Crystal  Space group  System  Method  Remark  Result
PtTiSe4  P2/m  -  r²SCAN+rVV10  -  Bader volume averaged over Pt sites 17.4 Å3; Bader volume averaged over Ti sites 9.6 Å3; Bader volume averaged over Se sites 26.4 Å3
BaHfN2  No. 129  -  r²SCAN  -  ε_∞ 6.49; ionic permittivity 21.2; refractive index (RI) 2.55; birefringence Δn 0.026; electronic zero-frequency reflectivity R(0) 0.190; electronic polarizability 11.1 Å³ per formula unit
fergusonite lutetium orthoniobate  No. 15  neutral Lu vacancy, Lu-rich  r²SCAN  -  formation energy without structural relaxation 16.91 eV; ΔM_tot 1 μ_B
NbS on Si(001)  -  -  r²SCAN with HSE06 band edges  this method failed its lab check  n-type Schottky barrier 0.30 eV; p-type Schottky barrier 0.82 eV